Calculated properties

Within HSEsol, MgCd2O3 in No. 164 is found to have an enthalpy of formation of -1.6 eV per atom.
YPtCrO5 in No. 14 was studied in r2SCAN+U, where its enthalpy of formation equals -2.2 eV per atom.
Within LDA, Ti6C2O in No. 136 (remark: doubtful: it includes the strain energy of another functional's geometry) is found to have an enthalpy of formation of -1.2 eV per atom.
Within r2SCAN+rVV10, Ti2Ni3Bi3 in No. 44 is found to have an enthalpy of formation of -0.2 eV per atom.
Within r2SCAN+rVV10, C4H9ClO2S in No. 14 is found to have an enthalpy of formation of -0.4 eV per atom.
Co4PdCu in No. 174 was studied in PET-OMat-S (machine-learned potential), where its enthalpy of formation equals 0.1 eV per atom.
Within LDA, W8SiC3 in No. 166 (remark: doubtful: it includes the strain energy of another functional's geometry) is found to have an enthalpy of formation of 0.3 eV per atom.
TiNbGe2Sb2 in No. 99 was studied in r2SCAN, where its enthalpy of formation equals -0.4 eV per atom.